Computed values

SiH3Cl (Cmc21) | r2SCAN+D3(BJ) | cell volume V: 316.1 Å³ | number of atoms in the cell: 20
tetragonal As₃In₆P₂Sb (P4̄m2, tetragonal) | PET-OMAD-S+D3(BJ) (machine-learned potential) | cell volume V (12 atoms): 328.2 Å³
hexagonal BaCsSb (P6₃/mmc, hexagonal) | r2SCAN+rVV10 | cell volume V (Z = 2): 247.9 Å³
monoclinic LiNa₂SSe₃Ta (Cm, monoclinic) | r2SCAN | cell volume V: 620.8 Å³ | number of atoms in the cell: 16
rhombohedral FeO₆RhSr₃ (R3̄c, rhombohedral) | PBE+U | cell volume V (hexagonal axes, Z = 6): 902.2 Å³
tetragonal Pt₃Sr₄ (P4/mmm, tetragonal) | r2SCAN | cell volume V: 198.5 Å³ | number of atoms in the cell: 7
hexagonal SZn (P6₃mc, hexagonal) | Stillinger-Weber (force field) | cell volume V: 789.7 Å³ | number of atoms in the cell: 40
A15 SiV₃ | r2SCAN | cell volume V: 102.3 Å³ | number of formula units Z: 2 | volume per atom: 12.79 Å³
CuPt-type AsGa₂Sb | PBE | cell volume V (hexagonal axes): 325.8 Å³ | number of formula units Z: 3
tetragonal Ba₂HO₃Sc (I4mm, tetragonal) | r2SCAN+rVV10 | cell volume V (Z = 2): 231.4 Å³
monoclinic BaO₆SrTiZr (Pm, monoclinic) | AM05 | cell volume V: 133.5 Å³ | number of formula units Z: 1 | volume per atom: 13.35 Å³
rhombohedral BiNaS₂ (R3̄m, rhombohedral) | PBEsol | cell volume V (hexagonal axes): 281.5 Å³ | number of atoms in the cell: 12 | volume per atom: 23.46 Å³
orthorhombic AgCsO₂ (Pmmm, orthorhombic) | PBEsol | cell volume V: 75.87 Å³ | number of atoms in the cell: 4
monoclinic CuRhSe₄ (P2/m, monoclinic) | PET-OMat-S (machine-learned potential) | cell volume V (6 atoms): 124.5 Å³
monoclinic N₃Ti₂Zr₂ (C2/m, monoclinic) | PET-OMAD-S (machine-learned potential) | cell volume V: 169.4 Å³ | number of atoms in the cell: 14
tetragonal InN₄PZn₂ (I4̄, tetragonal) | AM05 | cell volume V (Z = 2): 185.4 Å³
triclinic C₆H₆N₄O₂ (P1̄, triclinic) | rVV10 | cell volume V (36 atoms): 327.3 Å³ | volume per atom: 9.091 Å³
triclinic F₆MnTi (P1̄, triclinic) | PBEsol | cell volume V (8 atoms): 116.3 Å³
CaAuAl2 (Cmcm) | r2SCAN | cell volume V: 321.3 Å³ | number of atoms in the cell: 16
tetragonal Li₂PaPd₅ (I4/mmm, tetragonal) | r2SCAN | cell volume V (16 atoms): 246.4 Å³ | volume per atom: 15.40 Å³
In2Al4P3Sb3 (P3m1) | revPBE0 | cell volume V (12 atoms): 319.8 Å³
In (I41/acd) | r2SCAN | cell volume V: 436.5 Å³ | number of atoms in the cell: 16 | volume per atom: 27.28 Å³
triclinic F₅OV₂ (P1, triclinic) | r2SCAN+U | cell volume V (32 atoms): 402.9 Å³
Ni2TiO4 (Fd-3m) | r2SCAN+U | cell volume V (56 atoms): 582.4 Å³